Crystal	Space group	Functional	Mass density [g/cm³]	Cohesive energy [eV/atom]	DOS(E_F) [per eV per atom]
Fe₃Co₂Ir₃	P4/mmm, #123	DFT (r2SCAN)	14.21	5.70	0.611